Calculated properties

Q: What does r²SCAN give for an isolated P solute atom in η-Ta2N3 (space group Pnma)?
A: The ΔH_sol(P on N site) is 2.31 eV, the ΔH_sol(P on N site) at saturation is 2.66 eV and the relaxation volume of P on the N site is 10.1 Å³.